Calculated properties

When orthorhombic RuCo₄Cu₃ (Pmmm) is calculated with SevenNet-0 (machine-learned potential), the conventional cell volume is 94.13 Å³ and the number of atoms in the cell is 8. When monoclinic thallium gallium diselenide (C2/c) is calculated with DFT-PBE (remark: it relaxed far from the starting structure), the unit cell volume is 1923 Å³, the number of formula units Z is 16 and the volume per atom is 30.05 Å³. We ran DFT-r2SCAN on rhombohedral SiGe₅N₈ (R3̄m) and found that its volume of the conventional unit cell (hexagonal axes) is 404.7 Å³ and its number of formula units Z is 3. We ran DFT-r2SCAN on orthorhombic Ba₄AsCl₅ (Immm) and found that its volume of the unit cell is 732.6 Å³ and its number of formula units Z is 2. We ran DFT-PBEsol on tetragonal CsPdC₂N₂Br (I4/mmm) and found that its unit-cell volume (Z = 4) is 688.9 Å³. When trigonal LiGaN (P3̄m1) is calculated with DFT-HSE06, the unit cell volume is 63.48 Å³, the number of formula units Z is 2 and the volume per atom is 10.58 Å³. When monoclinic Ba₅Bi₂O₂ (C2/m) is calculated with DFT-HSE06, the unit cell volume (Z = 2) is 631.0 Å³. When rhombohedral Bi₈Mo₇Se₁₂S₁₄ (R3) is calculated with r2SCAN+rVV10, the unit cell volume (hexagonal axes, 123 atoms) is 3031 Å³. We ran r2SCAN+D3(BJ) on tetragonal YMnSi (P4/nmm) and found that its conventional cell volume (Z = 2) is 109.4 Å³. We ran DFT-r2SCAN on triclinic ZnTlAlSe₃Te (P1) and found that its cell volume V (7 atoms) is 195.6 Å³. We ran DFT-PBEsol on orthorhombic Ta₃TiC₄ (Cmmm) and found that its cell volume V is 171.2 Å³, its number of atoms in the cell is 16 and its volume per atom is 10.70 Å³. When tetragonal MoPt₄ (I4/m) is calculated with DFT-r2SCAN, the unit cell volume is 152.3 Å³ and the number of atoms in the cell is 10. We ran DFT-r2SCAN on rhombohedral Na₃Rh₃GeO₈ (R3̄m) and found that its cell volume V (hexagonal axes, 45 atoms) is 508.5 Å³. We ran PET-OMat-S (machine-learned potential) on rhombohedral Zn₂STe (R3m) and found that its cell volume (hexagonal axes) is 297.6 Å³ and its number of atoms in the cell is 12. When Y5Os4Si14 (P21/c) is calculated with DFT-r2SCAN, the cell volume V (Z = 2) is 807.8 Å³. When orthorhombic Ta₂Mo₅Co (Pmmm) is calculated with HISS, the volume of the unit cell is 124.2 Å³ and the number of formula units Z is 1.